Simulation summary

[r2SCAN] Ta2NbSi2 (tantalum niobium silicide) (space group P4/mbm, tetragonal): energy above the convex hull = 58 meV atom⁻¹, energy of cohesion = 6.96 eV atom⁻¹, density of states at the Fermi level = 0.61 per eV per atom, bare Sommerfeld coefficient = 7.15 mJ/(mol K²), density ρ = 10.8 g/cm3, formation energy with SOC = -0.622 eV atom⁻¹
[PBEsol+DMFT] FeCo4 intermetallic (space group I4/m, tetragonal): coefficient of the T-linear term in the electronic heat capacity = 63.50 mJ/(mol K²)
[r2SCAN] Sc2Mg5In (space group Amm2): energy above the convex hull = 24 meV atom⁻¹, energy of cohesion = 2.53 eV atom⁻¹, density of states at the Fermi level = 0.58 per eV per atom, bare Sommerfeld coefficient = 10.96 mJ/(mol K²), density ρ = 3.03 g/cm3
[r2SCAN] Tm5In3 intermetallic (space group P6_3/mcm, hexagonal): energy above the convex hull = 14 meV atom⁻¹, density of states at the Fermi level = 1.09 per eV per atom, bare Sommerfeld coefficient = 20.64 mJ/(mol K²), density ρ = 8.95 g/cm3
[r²SCAN+rVV10] NiPo2 (space group P-3m1): energy above the convex hull = 0.0 meV atom⁻¹, energy of cohesion = 3.36 eV atom⁻¹, density of states at the Fermi level = 0.56 per eV per atom, bare Sommerfeld coefficient = 3.99 mJ/(mol K²), density ρ = 10.45 g/cm3, formation energy with SOC = -0.048 eV atom⁻¹
[r²SCAN+U+rVV10] In2Cr2F7 (indium chromium fluoride) (space group Cmmm, orthorhombic): energy above the convex hull = 198 meV atom⁻¹, density of states at the Fermi level = 0.15 per eV per atom, bare Sommerfeld coefficient = 4.0 mJ/(mol K²), density ρ = 5.14 g/cm3
[PBEsol+DMFT] HfScNi2Al10 (space group I4/mmm): coefficient of the T-linear term in the electronic heat capacity = 12.85 mJ/(mol K²)
[PBEsol+DMFT] V2Sc2SiGe (space group I4mm, tetragonal): coefficient of the T-linear term in the electronic heat capacity = 23.154 mJ/(mol K²)
[r2SCAN] NaNiPuSe3 (space group Cmcm): energy above the convex hull = 72 meV atom⁻¹, energy of cohesion = 4.00 eV atom⁻¹, density of states at the Fermi level = 0.62 per eV per atom, bare Sommerfeld coefficient = 8.82 mJ/(mol K²), density ρ = 6.40 g/cm3, formation energy with SOC = -1.244 eV atom⁻¹
[r²SCAN+rVV10] Hf2CCl2 (space group P-3m1, trigonal): energy above the convex hull = 0.0 meV atom⁻¹, energy of cohesion = 6.47 eV atom⁻¹, density of states at the Fermi level = 0.22 per eV per atom, bare Sommerfeld coefficient = 2.55 mJ/(mol K²), density ρ = 8.25 g/cm3, formation energy with SOC = -1.726 eV atom⁻¹
[r2SCAN] Sc4Ge2O (space group I4/mmm, tetragonal): CV at 50 K = 39.9 J/(mol K), CV at 100 K = 98.7 J/(mol K), CV at 200 K = 142.1 J/(mol K), CV at 298 K = 157.5 J/(mol K), CV at 600 K = 169.4 J/(mol K), CV at 1000 K = 172.9 J/(mol K)
[r2SCAN] Ca8Ir2Pd intermetallic (space group Cm, monoclinic): energy above the convex hull = 70 meV atom⁻¹, energy of cohesion = 3.50 eV atom⁻¹, density of states at the Fermi level = 0.62 per eV per atom, bare Sommerfeld coefficient = 16.1 mJ/(mol K²), density ρ = 4.21 g/cm3, formation energy with SOC = -0.297 eV atom⁻¹
[r2SCAN] CaRuIn5 intermetallic (space group P4/mmm, tetragonal): energy above the convex hull = 79 meV atom⁻¹, energy of cohesion = 3.22 eV atom⁻¹, density of states at the Fermi level = 0.46 per eV per atom, bare Sommerfeld coefficient = 7.56 mJ/(mol K²), density ρ = 7.28 g/cm3
[r2SCAN] ZrZnAl2 intermetallic (space group P4/mmm, tetragonal): energy above the convex hull = 0.0 meV atom⁻¹, energy of cohesion = 4.10 eV atom⁻¹, density of states at the Fermi level = 0.23 per eV per atom, bare Sommerfeld coefficient = 2.20 mJ/(mol K²), density ρ = 5.23 g/cm3
[r2SCAN] Sc3Co2In3 intermetallic (space group Immm, orthorhombic): energy above the convex hull = 49 meV atom⁻¹, energy of cohesion = 3.97 eV atom⁻¹, density of states at the Fermi level = 0.58 per eV per atom, bare Sommerfeld coefficient = 10.96 mJ/(mol K²), density ρ = 6.52 g/cm3
[r2SCAN] Zn4Ga4Al3 intermetallic (space group P-1, triclinic): energy above the convex hull = 78 meV atom⁻¹, energy of cohesion = 2.47 eV atom⁻¹, density of states at the Fermi level = 0.32 per eV per atom, bare Sommerfeld coefficient = 8.5 mJ/(mol K²), density ρ = 5.68 g/cm3
[r2SCAN] CuAuAl2O4 (space group P-6m2): CV at 50 K = 22.4 J/(mol K), CV at 100 K = 52.0 J/(mol K), CV at 200 K = 108.0 J/(mol K), CV at 298 K = 143.2 J/(mol K), CV at 600 K = 181.6 J/(mol K), CV at 1000 K = 192.8 J/(mol K)
[PBEsol+DMFT] Ba4Ni intermetallic (space group Pm-3m, cubic): coefficient of the T-linear term in the electronic heat capacity = 11.135 mJ/(mol K²)
[r2SCAN] Ce2Pt2Pb intermetallic (space group P4/mbm, tetragonal): energy above the convex hull = 0.0 meV atom⁻¹, energy of cohesion = 5.52 eV atom⁻¹, density of states at the Fermi level = 0.94 per eV per atom, bare Sommerfeld coefficient = 11.10 mJ/(mol K²), density ρ = 12.1 g/cm3, formation energy with SOC = -1.063 eV atom⁻¹
[r2SCAN] Y4NiGa (space group P21/m): energy above the convex hull = 71 meV atom⁻¹, energy of cohesion = 4.33 eV atom⁻¹, density of states at the Fermi level = 0.78 per eV per atom, bare Sommerfeld coefficient = 10.98 mJ/(mol K²), density ρ = 5.12 g/cm3
[r2SCAN] TiRh8 (space group I4/mmm): energy above the convex hull = 41 meV atom⁻¹, energy of cohesion = 5.63 eV atom⁻¹, density of states at the Fermi level = 1.06 per eV per atom, bare Sommerfeld coefficient = 22.50 mJ/(mol K²), density ρ = 11.6 g/cm3
[PBEsol+DMFT] MoAg2Co (space group Cmcm): coefficient of the T-linear term in the electronic heat capacity = 16.040 mJ/(mol K²)
[r2SCAN] FrLaF4 (francium lanthanum fluoride) (space group Pnma, orthorhombic): vibrational entropy S_vib at T = 50 K = 26.4 J/(mol K), vibrational entropy S_vib at T = 100 K = 70.2 J/(mol K), vibrational entropy S_vib at T = 200 K = 144.6 J/(mol K), vibrational entropy S_vib at T = 298 K = 197.4 J/(mol K), vibrational entropy S_vib at T = 600 K = 297.0 J/(mol K), vibrational entropy S_vib at T = 1000 K = 372.6 J/(mol K)
[r2SCAN] NbV3Mn4 intermetallic (space group Pmmm, orthorhombic): energy above the convex hull = 47 meV atom⁻¹, energy of cohesion = 4.30 eV atom⁻¹, density of states at the Fermi level = 0.59 per eV per atom, bare Sommerfeld coefficient = 11.12 mJ/(mol K²), density ρ = 6.98 g/cm3